First-principles data

According to DFT (r2SCAN), AgF₆IrZn (P3̄1c) has an effective hole mass parallel to the ab plane of 7.6 mₑ and a c-axis hole effective mass of 5.4 mₑ.
According to DFT (r2SCAN), Ge₃Ni₁₂Pt (P4/mmm) has an absolute local spin moment on Pt including SOC of 0.32 μB and a total ms (with SOC) of 3.82 μB per formula unit.
According to hybrid DFT (HSE06), BaGa₂O₄ (I4₁/a) has a lowest q = 0 optical phonon frequency ν_opt (minus sign if imaginary) of -83.94 1/cm.
At the DFT (r2SCAN) level, GaH₈LiN₄ (P2₁) shows a powder d_eff of 0.79 pm/V, a largest nonlinear optical coefficient d with fundamental and second harmonic polarised in the same direction of 1.38 pm/V and a Miller's ratio of 0.168 pm/V.